Computed values

Calculations on Rb$_{4}$RuH$_{6}$ [R$\bar{3}$c, No. 167] with r²SCAN yield an electron effective mass of 0.56 m_0.
With r²SCAN, we obtain for Sr$_{2}$Au$_{3}$In$_{4}$Sn [P$\bar{4}$m2, No. 115] a V$_{zz}$ at the Sr nucleus of 2.94 ×10²¹ V/m², an EFG asymmetry (Sr) of 0.43, a Sr NQCC (absolute value) of 21.7 MHz, a highest-frequency Sr NQR line of 3.56 MHz, a V$_{zz}$ at the Sn nucleus of -14.4 ×10²¹ V/m² and an EFG asymmetry (Sn) of 0.00.
With r2SCAN+rVV10, we obtain for NaInSn$_{2}$Br$_{8}$ [P2/m, No. 10] an effective mass of holes in a direction inclined at 18° to [101] of 0.35 m_0, an effective mass of holes in a direction inclined at 22° to [10$\bar{1}$] of 1.4 m_0 and a b-axis hole mass m$_{h}$,b of 3.3 m_0.
With PBEsol, we obtain for the (001) surface of potassium dithiomolybdate (K$_{2}$MoO$_{2}$S$_{2}$) [C2/c, No. 15] (8.2 Å film) a CBM depth below vacuum of 3.45 eV.
Calculations on Zr$_{3}$Nb$_{5}$Si$_{8}$ [Pm, No. 6] with mBEEF yield a near-Fermi-level density of states (DOS, window half-width ≈ 0.4 eV) of 0.466 states/eV per atom.
Calculations on CdZnTe2 [I-42d] with PBEsol, with the gap widened to HSE06's yield an electronic dielectric constant with a scissor shift to the HSE06 band gap of 7.4 and a static relative permittivity ε$_{r}$ with the bandgap opened to match HSE06 of 10.5.
With r2SCAN+rVV10, we obtain for K$_{3}$TmBi$_{2}$S$_{6}$ [C2/m, No. 12] a number of electrons in occupied 3p states per S atom of 4.9 and a VBM-referenced center of mass of the occupied S 3p partial DOS of -1.75 eV.
With PBEsol, we obtain for the (11-20) surface of Cr2GaC [R-3m] (5.7 Å film) an average nearest-neighbor distance of 2.074 angstrom, a film thickness measured between the outermost atomic centers of 4.310 angstrom and a smallest interatomic separation of 1.880 angstrom.
Calculations on Sc$_{3}$Zr$_{2}$Al [Cmmm, No. 65] with r²SCAN yield a stiffness coefficient c$_{11}$ of 103 GPa, a stiffness coefficient c$_{12}$ of 62.8 GPa, a stiffness coefficient c$_{13}$ of 54.9 GPa, a stiffness coefficient c$_{22}$ of 112 GPa, a stiffness coefficient c$_{23}$ of 50.5 GPa and a stiffness coefficient c$_{33}$ of 115 GPa.
Calculations on Pd$_{15}$AgBi$_{4}$ [P4/mmm, No. 123] with r²SCAN yield an absorptive part ε$_{2}$ of the interband dielectric function averaged from 800 to 2500 nm of 49.
With r²SCAN, we obtain for SrInTaO5 [C2/c] an E_above_hull of 105 meV per atom, a cohesive energy of 6.06 eV/atom, a crystallographic density D$_{x}$ of 6.44 g/cm^3 and a DFT+SOC formation energy of -2.761 eV/atom.
With r2SCAN+rVV10, we obtain for Fr$_{3}$Ca$_{2}$I$_{7}$ [I4/mmm, No. 139] a number of electrons in occupied 5p states per I atom of 5.7 and a VBM-referenced center of mass of the occupied I 5p partial DOS of -1.04 eV.